DFT results

crystal  symmetry  functional  result
hexagonal RuAl  P-6m2  rSCAN  volume of the conventional unit cell 27.71 Å³; number of formula units Z 1; volume per atom 13.86 Å³
orthorhombic LaSc3N4  Cmmm  PBE  unit cell volume 213.1 Å³; number of atoms in the cell 16; volume per atom 13.32 Å³
TaWO4  Cmmm  PBEsol  cell volume V (Z = 2) 136.2 Å³
tetragonal TlCuCl2F  I4/mcm  r²SCAN  cell volume (Z = 4) 422.4 Å³
hexagonal Pd6Ge2Si  P-6  MACE-MPA-0 (machine-learned potential)  volume of the conventional unit cell 136.8 Å³; number of atoms in the cell 9
Sc2SiS  R-3m  r²SCAN  conventional cell volume (hexagonal axes, 12 atoms) 231.4 Å³
KLuO2  R-3m  PBEsol  unit cell volume (hexagonal axes) 179.7 Å³; number of atoms in the cell 12
cubic Rb2PtH6  Fm-3m  PBEsol  unit-cell volume (36 atoms) 597.5 Å³
cubic ZnRh2In  Fm-3m  MACE-MPA-0 (machine-learned potential)  unit-cell volume (Z = 4) 247.9 Å³; volume per atom 15.49 Å³
hexagonal Zr5Ta2B13  P-6m2  PBE  unit-cell volume (Z = 1) 207.4 Å³; volume per atom 10.37 Å³
Al8P3As5  R3m  GFN1-xTB (tight binding)  unit cell volume (hexagonal axes) 1033 Å³; number of formula units Z 3
tetragonal WS3  P-42_1m  PBEsol  cell volume V 399.2 Å³; number of formula units Z 4
orthorhombic Dy3Hg3Sn2  Cmcm  r²SCAN  unit cell volume 796.5 Å³; number of atoms in the cell 32
triclinic C12H8Br2AuN4  P-1  rVV10  unit cell volume (27 atoms) 340.7 Å³
YTi3  Cmcm  r2SCAN+SOC  unit cell volume (16 atoms) 327.0 Å³
tetragonal MnRh5Ir2  I4/mmm  r²SCAN  conventional cell volume (Z = 2) 221.9 Å³; volume per atom 13.87 Å³